Simulation summary

KNaZn₂P₂ in Pmma was studied in rev-vdW-DF2, where its magnetic moment per atom equals 0.0 Bohr magnetons per atom.